[mBEEF] monoclinic Rb2NaGaI4 (P2/m, monoclinic): unit-cell volume = 348.7 Å³, number of atoms in the cell = 8
[SevenNet-l3i5 (machine-learned potential)] cubic CO2 (Fm-3m, cubic): unit-cell volume (12 atoms) = 88.41 Å³
[r2SCAN+rVV10] MgCdPt4Ga2 (Cmmm): unit-cell volume = 244.0 Å³, number of formula units Z = 2, volume per atom = 15.25 Å³
[r²SCAN] orthorhombic K2RuO4 (Pnma, orthorhombic): unit-cell volume = 501.5 Å³, number of formula units Z = 4
[PBEsol] tetragonal MgHf2Ti (P4/mmm, tetragonal): unit-cell volume (Z = 1) = 81.67 Å³
[PBEsol] hexagonal Zr3Si3P8 (P-6, hexagonal): unit-cell volume = 261.9 Å³, number of formula units Z = 1, volume per atom = 18.71 Å³
[LDA] tetragonal Ni5SnSb (P4/mmm, tetragonal): unit-cell volume (7 atoms) = 93.44 Å³, volume per atom = 13.35 Å³
[HSE06] monoclinic PbBiSe2Br (C2/m, monoclinic): unit-cell volume (Z = 4) = 650.0 Å³
[r²SCAN] trigonal NbTi2SiC4 (P3m1, trigonal): unit-cell volume = 101.3 Å³, number of formula units Z = 1, volume per atom = 12.66 Å³
[Stillinger-Weber (force field)] orthorhombic CdHg2STe2 (C222, orthorhombic) (remark: doubtful: it relaxed to a cell whose proportions differ from the given one's by over 8%): unit-cell volume = 343.3 Å³, number of formula units Z = 2
[PET-OMAD-S (machine-learned potential)] monoclinic CoNiSi4 (C2/m, monoclinic): unit-cell volume (Z = 4) = 303.8 Å³
[HSE06] LiO (P-6m2): unit-cell volume = 32.83 Å³, number of atoms in the cell = 4
[r2SCAN+rVV10] rhombohedral Sn4Sb2Te (R-3m, rhombohedral): unit-cell volume (hexagonal axes) = 625.8 Å³, number of formula units Z = 3, volume per atom = 29.80 Å³
[HSE06] beta-Sn (I41/amd): unit-cell volume (4 atoms) = 109.4 Å³
[PBEsol] orthorhombic Sc2Zr3MoN6 (Cmmm, orthorhombic): unit-cell volume (Z = 2) = 268.8 Å³, volume per atom = 11.20 Å³
[r2SCAN+rVV10] cubic P4S6 (F-43m, cubic): unit-cell volume (Z = 4) = 1033 Å³, volume per atom = 25.83 Å³
[r²SCAN] rhombohedral Li3Pd2CuH9 (R-3m, rhombohedral): unit-cell volume (hexagonal axes) = 405.9 Å³, number of atoms in the cell = 45, volume per atom = 9.020 Å³
[r²SCAN] Li2CuSi2 (I41/amd): unit-cell volume (20 atoms) = 275.0 Å³, volume per atom = 13.75 Å³
[PET-OMAD-S (machine-learned potential)] tetragonal Ti3NbN4 (I4/mmm, tetragonal): unit-cell volume = 153.7 Å³, number of atoms in the cell = 16, volume per atom = 9.606 Å³
[BLYP] rhombohedral KIO3 (R3m, rhombohedral): unit-cell volume (hexagonal axes) = 308.1 Å³, number of atoms in the cell = 15
[PBE] ErNiSi (Pnma): unit-cell volume (12 atoms) = 199.6 Å³
[r2SCAN+rVV10] KCuTiTe3 (P21/m): unit-cell volume (12 atoms) = 334.1 Å³
[HSE06] Ag2MnPbSe4 (I-42m): unit-cell volume = 450.6 Å³, number of formula units Z = 2, volume per atom = 28.16 Å³
[r²SCAN] HfNbCN (P4/mmm): unit-cell volume = 45.84 Å³, number of formula units Z = 1
[HSE06+D3] trigonal Ti3SO5 (P31m, trigonal): unit-cell volume (9 atoms) = 126.6 Å³
[revTPSS] CaMn2Al2 (I4/mmm): unit-cell volume (Z = 2) = 184.9 Å³
[PBEsol] orthorhombic HgZn3SeTe3 (Amm2, orthorhombic): unit-cell volume = 449.1 Å³, number of atoms in the cell = 16
[r²SCAN] hexagonal Hf2Zr2Al3C6 (P63/mmc, hexagonal): unit-cell volume (Z = 2) = 315.6 Å³
[r2SCAN+rVV10] CsCuZrBr6 (P1): unit-cell volume = 283.8 Å³, number of atoms in the cell = 9
[r²SCAN] β-MoGe2: unit-cell volume = 90.24 Å³, number of formula units Z = 2
[r²SCAN] InSbO4 (I41md): unit-cell volume = 295.0 Å³, number of atoms in the cell = 24
[PBE] Cu3Au-type Mg3In: unit-cell volume (4 atoms) = 90.99 Å³